ordered InP$_{0.75}$As$_{0.25}$ in Pmm2, No. 25 was studied in sX-LDA, where its volume of the unit cell (8 atoms) equals 206.4 Å³.

AgZn$_2$GaTe$_4$ in I-42m, No. 121 was studied in GGA-PBEsol, where its volume of the unit cell (16 atoms) equals 462.2 Å³.

Within DFT-LDA, MgScPdIn in F-43m, No. 216 is found to have a volume of the unit cell (Z = 4) of 287.6 Å³.

Within LAK, rock-salt germanium(II) sulfide in Fm-3m, No. 225 is found to have a volume of the unit cell (8 atoms) of 169.0 Å³.

CaRu$_2$Ge$_2$ in I4/mmm, No. 139 was studied in LAK, where its volume of the unit cell (Z = 2) equals 187.4 Å³ and its volume per atom equals 18.74 Å³.

Within GGA-PBEsol, CoNiSi2 in P21 is found to have a volume of the unit cell (8 atoms) of 86.29 Å³.

Within PET-OMAD-S+D3(BJ) (machine-learned potential), ordered Mg$_{0.375}$Zn$_{0.125}$Cd$_{0.5}$S in Pm, No. 6 is found to have a volume of the unit cell of 360.2 Å³, a number of atoms in the cell of 16 and a volume per atom of 22.51 Å³.

Within r²SCAN, TiNb$_2$Zn in P4/mmm, No. 123 is found to have a volume of the unit cell of 66.52 Å³ and a number of formula units Z of 1.

ordered Ge$_{0.75}$Si$_{0.25}$O$_2$ in Immm, No. 71 was studied in SevenNet-0 (machine-learned potential), where its volume of the unit cell (48 atoms) equals 446.5 Å³.

Within GGA-PBEsol, CuPt-ordered InGaP2 in R3m is found to have a volume of the unit cell (hexagonal axes) of 272.5 Å³ and a number of formula units Z of 3.

Sc$_4$Ag$_4$AlIn$_3$ in Imm2, No. 44 was studied in r2SCAN+SOC, where its volume of the unit cell equals 487.9 Å³, its number of formula units Z equals 2 and its volume per atom equals 20.33 Å³.

SbF3 in Ama2 was studied in HSE06+D3, where its volume of the unit cell equals 263.9 Å³ and its number of formula units Z equals 4.